| crystal | space group | system | method | remark | result |
|---|---|---|---|---|---|
| Ca3Ag2Sn2As4 | P-3m1 | +1% biaxial strain in the (0001) plane | r2SCAN+rVV10 | - | unit cell dimension a 4.371 Å; lattice parameter c 17.00 Å; ρ 5.155 g/cm^3; average distance from each atom to its closest neighbor 2.809 Å; shortest Ag–neighbor distance in the first coordination shell 2.525 Å; maximum first-shell bond length around silver 2.525 Å |
| Ga₂Ni₄Y₂Sr | C2/m | - | r²SCAN | - | minimum nickel–gallium bond distance d_min 2.38 Å; minimum yttrium–nickel bond distance d_min 2.84 Å; minimum strontium–nickel bond distance d_min 2.87 Å |
| RuO₂ (110)–1L-BiOBr interface | - | - | r2SCAN+rVV10 | - | unrelaxed work of separation W_sep 0.410 J/m^2; interface distance d 2.177 Å; WF of the contact 5.475 eV; vacuum level (VL) shift due to the added sheet -0.314 eV |
| Fe₃Mo | P4/mmm | - | r²SCAN | - | lightness (L*) 80; a* (CIELAB colour) 0.00; b* value 2; CIELAB chroma 2 |
| ZrWMo14 | Cmmm | - | r²SCAN | - | ħω_p 7.21 eV; √⟨v_F²⟩ 8.02 ×10⁵ m/s; figure of merit ρ_0λ 8.06 ×10⁻¹⁶ Ω m²; minimum plasma frequency 6.67 eV; maximum Drude plasma frequency 7.48 eV; ρ_0λ along the best axis 7.56 ×10⁻¹⁶ Ω m² |
| ThNI (thorium nitride iodide) | P4/nmm | - | r2SCAN and r2SCAN+rVV10 | - | static dielectric constant 16.7 |
| Au₂MnF₈ | P2₁/c | - | r2SCAN+U and HSE06 | - | wavenumber of the highest-lying longitudinal polar phonon 638 cm⁻¹ |
| LaAs2P3 | P21/m | O on P's site, site 2e at 0.28 0.25 0.93, in the growth that favours it most | r2SCAN with HSE06 band edges | - | formation energy at the VBM for charge state -1 1.62 eV |
| β-tin selenide | - | V(Se) | r2SCAN+rVV10 with HSE06 band edges | further charges may be stable; By its imaginary polar vibration the perfect crystal would distort at 0 K, and these numbers are for the undistorted form | (+2/0) defect level above the top of the valence band 0.26 eV; (+2/0) defect level below the bottom of the conduction band 0.22 eV |
| C16H12BrNO2 | P-1 | - | r2SCAN+rVV10 shifted to the HSE06 gap | - | long-wavelength refractive index 1.85; ε_∞ 3.41; index of refraction at 589 nm 1.91; double refraction at long wavelengths 0.405; optical anisotropy Δn (589 nm) 0.496; Abbe no. 15 |
| AuPt₂W | P4/mmm | - | r²SCAN | - | average QTAIM charge of W 1.11 e; average QTAIM charge of Pt -0.52 e; average QTAIM charge of Au -0.08 e |
| (010) SnZnBa₂ surface | P2₁/m | 12.0 Å film | GGA-PBEsol | doubtful: the gap is so narrow that the bands may be crossed or inverted | calculated minimum vertical band gap 0.084 eV |